Calculated properties

compound & symmetry & functional & ZnS–CdS mixing energy (F$\bar{4}$3m endmembers as reference) [meV per atom] \\
\hline
ZnCdS2 & P-4m2 & DFT-PBE & 16.11 \\